First-principles data

Na₃NpV₂S₆ in #12
functional: DFT (r2SCAN)
m_e*: 41.00 m_e

BaSrCa₂P₂O in #107
functional: DFT-PBEsol
m_e*: 0.21 m_e

C₆H₅AsO₃ in #11, under 1 GPa pressure
functional: TPSS
m_e*: 1.96 m_e

Tl₃Nd₂PmSe₆ in #12
functional: r2SCAN+rVV10
m_e*: 0.71 m_e

YAuOSe in #4
functional: DFT (r2SCAN)
m_e*: 1.10 m_e

KBiIn2Cl6 in R3
functional: r2SCAN+rVV10
m_e*: 1.20 m_e

Na₂FeSnF₆ in #1
functional: r2SCAN+U
m_e*: 0.87 m_e

C₁₀H₁₆O₁₀Zn in #2
functional: r2SCAN+rVV10
m_e*: 2.40 m_e